NbCrMn4 (F-43m, cubic) by r2SCAN → energy above the hull (EAH) 145 meV/atom, cohesive energy 3.68 eV/atom, electronic DOS g(EF) 0.59 per eV per atom, bare Sommerfeld coefficient 8.34 mJ/(mol K²), mass density 7.17 g/cm^3
La6Co3Ge (P21/m, monoclinic) by r2SCAN → energy above the hull (EAH) 154 meV/atom, cohesive energy 4.29 eV/atom, electronic DOS g(EF) 0.54 per eV per atom, bare Sommerfeld coefficient 12.8 mJ/(mol K²), mass density 6.60 g/cm^3
CoAg2Cu2 (I4/mmm), +2% biaxial strain in the (001) plane, other dimensions held by PBEsol+DMFT → Sommerfeld parameter γ 57.55 mJ/(mol K²)
Ca2Rh3Cu (R-3m, rhombohedral) by r2SCAN → energy above the hull (EAH) 0.0 meV/atom, cohesive energy 4.47 eV/atom, electronic DOS g(EF) 0.65 per eV per atom, bare Sommerfeld coefficient 9.24 mJ/(mol K²), mass density 7.24 g/cm^3
Sc2FeRuCo4C2 (I4/mmm, tetragonal) by PBEsol+DMFT → Sommerfeld parameter γ 41.87 mJ/(mol K²)
Ni2AuZn (P4/mmm, tetragonal), at 7.5 GPa by PBEsol+DMFT → Sommerfeld parameter γ 20.904 mJ/(mol K²)
ZrIr4Ga3 (P4/mmm, tetragonal) by r2SCAN → energy above the hull (EAH) 43 meV/atom, cohesive energy 5.98 eV/atom, electronic DOS g(EF) 0.29 per eV per atom, bare Sommerfeld coefficient 5.52 mJ/(mol K²), mass density 14.98 g/cm^3, DFT+SOC formation energy -0.616 eV/atom
FeWSe4 (P2/c) by PBEsol+DMFT → Sommerfeld parameter γ 11.490 mJ/(mol K²)
monoclinic neodymium aluminum borate (NdAl3(BO3)4) (C2/c, monoclinic) by r2SCAN → vibrational entropy S_vib at T = 50 K 8 J/(mol K), vibrational entropy S_vib at T = 100 K 42 J/(mol K), vibrational entropy S_vib at T = 200 K 138 J/(mol K), vibrational entropy S_vib at T = 298 K 238 J/(mol K), vibrational entropy S_vib at T = 600 K 488 J/(mol K), vibrational entropy S_vib at T = 1000 K 714 J/(mol K)
W2NbS6 (P-6m2, hexagonal) by PBEsol+DMFT → Sommerfeld parameter γ 7.056 mJ/(mol K²)
TiIr2 (Fd-3m) by PBEsol+DMFT → Sommerfeld parameter γ 10.539 mJ/(mol K²)
Ru2Rh (P63/mmc, hexagonal) by PBEsol+DMFT → Sommerfeld parameter γ 8.712 mJ/(mol K²)